Calculated properties

## Y3Si6N11(110) surface [No. 100]
HSE06, as a correction to r2SCAN results
remark: a learned potential puts a cut that couldn't be used 0.46 J/m² lower
surface EA (HSE06): -0.03 eV
HSE06 E_vac − E_VBM at the most stable surface: 4.31 eV